| crystal | space group | case | method | remark | result |
|---|---|---|---|---|---|
| Bi2Ru2O7(111)/hexagonal BN(0001) junction | - | - | r2SCAN+rVV10 | this method failed a lab check: work of separation | ideal work of separation 0.454 J/m² |
| La4Bi2SbAs | P2/m | - | r2SCAN+rVV10 | - | 44 component of the elastic stiffness tensor in Voigt notation 48.6 GPa; 55 component of the elastic stiffness tensor in Voigt notation 48.6 GPa; 66 component of the elastic stiffness tensor in Voigt notation 35.1 GPa; 15 component of the elastic stiffness tensor in Voigt notation -18.3 GPa; 25 component of the elastic stiffness tensor in Voigt notation 18.4 GPa; 35 component of the elastic stiffness tensor in Voigt notation 0.2 GPa |
| ZrNbCo4 | F-43m | - | HSE03 | - | density of states within about 0.4 eV of the Fermi energy 0.687 states/eV per atom; degree of spin polarisation around EF 33.19 %; largest on-site spin moment 1.859 μB |
| Na5GeP3 | P21/c | - | r2SCAN | - | shear modulus G 18.3 GPa; modulus of elasticity 46.3 GPa; Poisson ratio 0.26; volumetric mass density 2.42 g/cm³; bulk modulus 32.5 GPa; elastic anisotropy (universal index) 0.38 |
| SrAg2Al5 | Immm | neutral Al vacancy (2-fold site), 32-atom cell, chemical potentials of the pure elements | r2SCAN+SOC | - | defect formation energy 0.8 eV |
| Ba2PdPt4Sn3 | P-4m2 | - | r2SCAN | - | electric field gradient Vzz at Ba -1.59 ×10²¹ V/m²; EFG asymmetry (Ba) 0.82; magnitude of the Ba quadrupole coupling constant 9.06 MHz; position of the highest-frequency peak in the barium NQR spectrum 5.01 MHz; EFG asymmetry (Pd) 0.00 |
| AsTeSe2 | P1 | holes | r2SCAN with spin–orbit coupling | The undoped crystal's own electrons and holes change the coefficient by 10 μV/K or more up to 10¹⁸ per cm³ at 900 K, and the second set's often at heavier doping and lower temperature too. Those values hang on the gap, and on giving electrons and holes the same relaxation time. r2SCAN usually makes a gap too narrow. HSE06 gives these bands a gap of 1.35 eV | Seebeck coefficient (1e+18 cm⁻³ doping, 600 K) 618 μV/K; Seebeck coefficient (1e+19 cm⁻³ doping, 600 K) 421 μV/K; Seebeck coefficient (1e+20 cm⁻³ doping, 600 K) 230 μV/K; Seebeck coefficient (1e+21 cm⁻³ doping, 600 K) 74 μV/K |
| Ag2Au2Ga | Cmcm | - | r2SCAN | - | silver 4d occupation number per atom 9.8; band center ε_4d − EF of occupied Ag states -4.76 eV; gold 5d occupation number per atom 9.7; band center ε_5d − EF of occupied Au states -4.65 eV; gallium 4s occupation number per atom 1.5; band center ε_4s − EF of occupied Ga states -6.48 eV |
| Ag2CoI4 | I-42m | - | r2SCAN+U+rVV10 shifted to the HSE06 gap | - | static index of refraction (electronic only) 2.11; electronic dielectric constant 4.47; real refractive index (589 nm) 2.22; long-wavelength Δn 0.008; Δn(589 nm) 0.019; Abbe number Vd 11 |
| HfSn2S5Se | Cm | - | TM | doubtful | directionally averaged hole effective mass (harmonic mean) 0.461 mₑ |
| La2Ti4O11 | C2/c | - | r2SCAN | - | √⟨u_a²⟩ of O at 298 K 0.089 angstrom; rms displacement of O along the b axis at 298 K 0.085 angstrom; rms thermal displacement of O atoms parallel to c at 298 K 0.081 angstrom |
| La2PtZn4Ge3 | P-4m2 | - | r2SCAN | - | lanthanum 5d occupation number per atom 2.4; band center ε_5d − EF of occupied La states -2.76 eV; lanthanum 4f occupation number per atom 0.2; band center ε_4f − EF of occupied La states -1.88 eV; platinum 5d occupation number per atom 9.1; band center ε_5d − EF of occupied Pt states -3.09 eV |
| Ba2PI | R-3m | - | AM05 | - | lowest optical phonon frequency at Γ (imaginary shown as negative) 51.73 cm-1 |
| Rb2UOs3O12 | C2 | - | r2SCAN | - | mean Bader effective charge QB of Rb 0.92 e; mean Bader effective charge QB of U 2.98 e; mean Bader effective charge QB of Os 2.50 e; mean Bader effective charge QB of O -1.03 e |
| NaMgF3(001)/cubic GaN(110) interface | - | - | r2SCAN+rVV10 with HSE06 band edges | - | barrier height for holes going from NaMgF3 to GaN -4.73 eV; barrier height for electrons going from GaN to NaMgF3 1.88 eV |
| ordered Mg0.75Zn0.25O | P4/mmm | interstitial H atom | r2SCAN with HSE06 band edges | further charges may be stable | trap level Et − Ev (+/-) 3.77 eV; trap depth Ec − Et (+/-) 0.76 eV |